DFT results

Calculations on tetragonal Ca2RhO4 in I4_1/acd with r²SCAN yield a hull distance of 48 meV atom⁻¹, a cohesive energy of 5.24 eV per atom, a D(EF) of 0.41 per eV per atom, a bare Sommerfeld coefficient of 6.79 mJ/(mol K²) and a mass density of 4.74 g/cc.
Calculations on orthorhombic GdCoAl2 in Cmmm with PBEsol+DMFT yield an electronic specific heat coefficient of 7.848 mJ/(mol K²).
Calculations on tetragonal Ba2Ag3SnSb4 in P-4m2 with r²SCAN+rVV10 yield a hull distance of 56 meV atom⁻¹, a cohesive energy of 3.38 eV per atom, a D(EF) of 0.20 per eV per atom, a bare Sommerfeld coefficient of 4.7 mJ/(mol K²), a mass density of 7.04 g/cc and a formation energy E_f calculated with spin–orbit coupling (SOC) of -0.524 eV per atom.
With r²SCAN, harmonic, we obtain for monoclinic Zr5O2N in C2/c an upper-to-lower edge frequency ratio of the lowest phonon band gap (r2SCAN, 1 if no gap) of 1.24, a ZPVE (r²SCAN) of 49.6 meV atom⁻¹ and a lattice vibrational entropy (r2SCAN, T = 298 K) of 186.4 J/(mol K).